{"formula": "ZnMg₂N₂", "sg": "No. 164", "xc": "r²SCAN", "density [g/cm³]": 4.201, "mean distance to the nearest neighbour [Å]": 2.117, "lattice constant a [Å]": 3.450, "lattice constant c [Å]": 5.444, "mean distance from the Zn site to its 6 nearest neighbours [Å]": 2.403}
{"formula": "Ba₃Fe₂O₈", "sg": "No. 12", "xc": "r²SCAN", "density [g/cm³]": 5.35, "energy above competing phases [meV/atom]": 20, "cohesive energy [eV/atom]": 5.14}
{"formula": "RbBF₄", "sg": "No. 216", "xc": "r²SCAN+rVV10", "density [g/cm³]": 2.99, "energy above competing phases [meV/atom]": 42, "cohesive energy [eV/atom]": 5.02}
{"formula": "Mn₂(OH)₃I", "sg": "No. 11", "xc": "r²SCAN", "density [g/cm³]": 3.67, "energy above competing phases [meV/atom]": -6, "cohesive energy [eV/atom]": 3.92}
{"formula": "Cr3WO8", "sg": "Immm", "xc": "r²SCAN+U", "density [g/cm³]": 6.36, "states at Fermi level [per eV per atom]": 0.118}
{"formula": "RaMgCl4", "sg": "I41/a", "xc": "r²SCAN+rVV10", "density [g/cm³]": 3.65, "energy above competing phases [meV/atom]": 43, "cohesive energy [eV/atom]": 4.01}
{"formula": "Cs4TeS5", "sg": "P1", "xc": "r²SCAN", "density [g/cm³]": 3.75, "energy above competing phases [meV/atom]": 0, "cohesive energy [eV/atom]": 2.98}
{"formula": "BeGaAsTe", "sg": "R3m", "xc": "r²SCAN+rVV10", "density [g/cm³]": 5.19, "energy above competing phases [meV/atom]": 14, "cohesive energy [eV/atom]": 3.56}
{"formula": "CoSiTe", "sg": "No. 14", "xc": "r²SCAN", "density [g/cm³]": 6.98, "energy above competing phases [meV/atom]": 170, "cohesive energy [eV/atom]": 4.04}
{"formula": "Au3GaSCl4", "sg": "Cmcm", "case": "no spin", "xc": "PBE", "density [g/cm³]": 4.19, "cohesive energy [eV/atom]": 2.87}
{"formula": "FeV₃O₈", "sg": "No. 8", "xc": "r²SCAN+U", "density [g/cm³]": 4.05, "energy above competing phases [meV/atom]": 16}
{"formula": "Mn₂Co₃CuAl₂", "sg": "No. 224", "xc": "r²SCAN", "density [g/cm³]": 7.03, "cohesive energy [eV/atom]": 4.30, "states at Fermi level [per eV per atom]": 0.27}
{"formula": "Eu₃GeS₄Br₂", "sg": "No. 157", "xc": "r²SCAN+rVV10", "density [g/cm³]": 4.71, "energy above competing phases [meV/atom]": 128, "cohesive energy [eV/atom]": 4.36}
{"formula": "ZrP₃", "sg": "No. 62", "xc": "r²SCAN", "density [g/cm³]": 4.55, "cohesive energy [eV/atom]": 4.58, "states at Fermi level [per eV per atom]": 0.352}
{"formula": "Cs₂Sn₂Se₂S₃", "sg": "No. 215", "xc": "r²SCAN+rVV10", "density [g/cm³]": 3.39, "cohesive energy [eV/atom]": 3.44}
{"formula": "InSb", "sg": "No. 164", "xc": "r²SCAN+rVV10", "density [g/cm³]": 5.61, "energy above competing phases [meV/atom]": 54, "cohesive energy [eV/atom]": 2.87, "states at Fermi level [per eV per atom]": 0.03, "experiment": "InSb (F-43m): cohesive energy 523 kJ/mol (298 K, enthalpy of atomization at 25 C); InSb (cubic -43m, F-43m): density 5770 kg/m³"}
{"formula": "ZrPdSb", "sg": "No. 186", "xc": "r²SCAN", "density [g/cm³]": 8.80, "energy above competing phases [meV/atom]": 63, "cohesive energy [eV/atom]": 4.87, "states at Fermi level [per eV per atom]": 0.35}
{"formula": "CaMo₂O₇", "sg": "No. 67", "xc": "r²SCAN", "density [g/cm³]": 3.63, "energy above competing phases [meV/atom]": 43, "cohesive energy [eV/atom]": 5.76}
{"formula": "EuIr₂P", "sg": "No. 166", "xc": "r²SCAN", "density [g/cm³]": 13.81, "energy above competing phases [meV/atom]": 113, "cohesive energy [eV/atom]": 5.75, "states at Fermi level [per eV per atom]": 0.83}
{"formula": "Ba3PI3", "sg": "Pm-3m", "xc": "r²SCAN+rVV10", "density [g/cm³]": 4.34, "energy above competing phases [meV/atom]": 102, "cohesive energy [eV/atom]": 3.86}
{"formula": "monoclinic SrAl₂O₄", "xc": "r²SCAN", "density [g/cm³]": 3.56, "energy above competing phases [meV/atom]": -7, "cohesive energy [eV/atom]": 6.23}
{"formula": "Tc₂OsRh₂", "sg": "No. 160", "xc": "r²SCAN", "density [g/cm³]": 14.10, "cohesive energy [eV/atom]": 6.39, "states at Fermi level [per eV per atom]": 0.98}
{"formula": "NaSmTiO₄", "sg": "No. 129", "xc": "r²SCAN", "density [g/cm³]": 5.35, "energy above competing phases [meV/atom]": 9}
{"formula": "K2CoH5", "sg": "Cmcm", "case": "no spin", "xc": "r²SCAN", "density [g/cm³]": 1.88, "cohesive energy [eV/atom]": 2.33}